- Fe3CuSb8 (P2/m): r²SCAN atomic volume 21 Å^3/atom
- Li4B3C5 (Cmm2): r²SCAN shear modulus 149 GPa, Young's modulus (Y) 348 GPa
- KNbH2Cl8 (P-1): r2SCAN+rVV10 shifted to the HSE06 gap refractive index n for 589 nm light polarised at 34° to the c axis 1.94, RI at 589 nm (vibration direction 47° from b) 2.01, index of refraction at 589 nm along a principal axis tilted 34° from a 2.05
- Ca5Sn2N6 (C2/m): r²SCAN compression modulus 81 GPa
- Pt(111)/Ca4Bi2O(001) contact: r2SCAN+rVV10 with HSE06 band edges (remark: this method failed a lab check: a barrier's change between two metals on one substrate) Schottky barrier height for electrons 0.684 eV, Schottky barrier height for holes 0.239 eV
- BaEr2Si3O10 (P21/m): r²SCAN formation energy -3.5 eV atom⁻¹
- KIrS2 (R-3m), (0001) surface: r²SCAN (remark: may be polar) specific surface energy 1.2 J/m^2
- ZrTiNbAu (Cmm2): PBEsol+DMFT highest long-lived on-site d-electron moment in the paramagnetic (PM) phase 0.173 μB, maximum equal-time d-shell moment 1.761 μB, QP mass enhancement 1.119
- GaAlS3 (Cc): r²SCAN ΔE(VB1–VB2) 0.69 eV
- Ag(100)/InSe(0001) [P-6m2] contact: r2SCAN+rVV10 with HSE06 band edges (remark: this method failed a lab check: a barrier's change between two metals on one substrate) Schottky barrier height for electrons -0.246 eV, Schottky barrier height for holes 1.35 eV
- Ba2SrSeO6 (Fm-3m), (110) surface, 5.9 Å film: HSE06 calculated E_gap 2.8 eV
- SrMnN2 (P21/c), at 300 K: r²SCAN lattice thermal conductivity κL 2.5 W/(m·K), lattice thermal conductivity without isotope scattering 2.5 W/(m·K), lattice contribution to the thermal conductivity with 100 nm grains 2.0 W/(m·K), lattice contribution to the thermal diffusivity 1.1 mm²/s, ρc_v 2.30 MJ/(m³ K), heat-capacity-weighted anharmonic linewidth-to-frequency ratio in percent 3.2
- Si2N2O glass, F on the O site (F_O): HSE06 (remark: this method missed its lab check in oxides; a learned potential made the glass) site-to-site standard deviation of the vertical transition level (0 → +1) relative to the valence band maximum 0.48 eV
- ordered AlAs0.5P0.5 (R3m): r²SCAN lowest zone-center optical phonon frequency (negative if imaginary) 68.62 cm⁻¹, mean phonon thermal conductivity κph at a temperature of 300 K 52.28 W/(m·K), κL (⊥ c, 300 K) 62.06 W/(m·K), average lattice thermal conductivity of the isotopically pure crystal at room temperature 52.28 W/(m·K)
- Ba2Cu2CoAmO7 (Pmmm): HSE06 calculated E_gap 0.0 eV
- Zr2Pd2In (P42/mnm): r²SCAN Zr 4d contribution to N(EF) in states per eV per Zr atom 0.87, Pd 4d contribution to N(EF) in states per eV per Pd atom 0.14, In 5s contribution to N(EF) in states per eV per In atom 0.024, In 5p contribution to N(EF) in states per eV per In atom 0.39
- FePd8Ni2 (C2/m): r²SCAN (remark: doubtful) electronic density of states near the Fermi level (within about 0.4 eV) 0.837 states/eV per atom
- L12 CrNi3: MACE-MPA-0 (machine-learned potential) atomic volume 11 Å^3/atom
- La2Ni2Cu (P4/mbm): r²SCAN DOS at EF 0.78 per eV per atom
- Tl3Mn2VTe6 (C2/m): r2SCAN+rVV10 atomic volume 28 Å^3/atom
- NaBa3Os2O9 (P63/mmc): r²SCAN compression modulus 92 GPa
- BiIn3Te6 (P21/m), sheet, 2 layers: r2SCAN+D3(BJ) cleavage energy 0.4 J/m^2
- Cu3HgMnSbO6 (C2), start: HSE06: G₀W₀@HSE06 bandgap from single-shot GW on top of HSE06 1.78 eV, G0W0/HSE06 lowest spin-allowed direct bandgap 1.88 eV, energy separation between spin-up and spin-down conduction band minima from one-shot GW on HSE06 0.00 eV, splitting between majority- and minority-spin valence band edges in HSE06-based G0W0 0.00 eV
- LaPd5 (P6/mmm): r²SCAN interband imaginary permittivity ε″ at 3 eV 13, interband imaginary permittivity ε″ at 5 eV 7.3
- C18H15NO2 (P21): rVV10 (remark: doubtful: the cell isn't fully relaxed) hole effective mass mh* harmonically averaged over directions 5.026 m0
- NdGaO3(100)/CuGaSe2(110) stack, coincidence cell 2: r2SCAN+rVV10 with HSE06 band edges (remark: 4f levels left out) VBO (NdGaO3 relative to CuGaSe2) -3.43 eV, CBO (NdGaO3 relative to CuGaSe2) 0.881 eV
- La4N2Te2Se (C2/m): HSE06 + spin-orbit coupling Seebeck coefficient along the most conductive principal axis at 600 K without doping -791 uV/K, Seebeck coefficient along the most conductive principal axis at 900 K without doping -478 uV/K, thermoelectric power of the undoped crystal along its second-best conducting axis at 600 K 1057 uV/K, thermoelectric power of the undoped crystal along its second-best conducting axis at 900 K 757 uV/K, intrinsic Seebeck coefficient along the least conductive principal axis at 600 K 539 uV/K, intrinsic Seebeck coefficient along the least conductive principal axis at 900 K 431 uV/K
- KAgMoCl6 (P-31c): r2SCAN+U+rVV10 Cl quadrupolar coupling magnitude 21.6 MHz, highest nuclear quadrupole resonance frequency of chlorine 11.5 MHz
- Ag2Al5 (C2/m): r²SCAN (remark: metallic, and in good metals electrons carry most of the heat) electronic thermal conductivity from the Wiedemann–Franz law at room temperature 100 W/(m·K), Pugh's ratio B/G 2.42, vl 5.46 km s⁻¹, transverse speed of sound 2.82 km s⁻¹, mean acoustic wave velocity 3.16 km s⁻¹, Debye temperature TD 371 K, κ_min 0.96 W/(m·K)
- CrPd4Au3 (I4/mmm), AFM, alternating (110) planes: r²SCAN net spin moment 0.0 Bohr magnetons per atom
- VMnZn (I4mm): r²SCAN formation energy 0.0 eV atom⁻¹
- hexagonal Na3Bi (P63/mmc): r2SCAN + spin-orbit coupling (remark: The undoped crystal's own electrons and holes change the coefficient by 10 μV/K or more up to 10¹⁹ per cm³ at 300 K, up to 10²⁰ at 600 K and up to 10²⁰ at 900 K, and the second set's often at heavier doping and lower temperature too. Those values, of which some even have their sign reversed, hang on the gap, and on giving electrons and holes the same relaxation time. r2SCAN can close a real gap) σa/τ (undoped, 300 K) 0.76 ×10¹⁸ per Ω m s, σa/τ (undoped, 600 K) 1.9 ×10¹⁸ per Ω m s, σa/τ (undoped, 900 K) 3.3 ×10¹⁸ per Ω m s, relaxation-time-normalized electrical conductivity of the undoped crystal parallel to the c axis at room temperature 0.38 ×10¹⁸ per Ω m s, relaxation-time-normalized electrical conductivity of the undoped crystal parallel to the c axis at 600 K 1.2 ×10¹⁸ per Ω m s, relaxation-time-normalized electrical conductivity of the undoped crystal parallel to the c axis at 900 K 2.5 ×10¹⁸ per Ω m s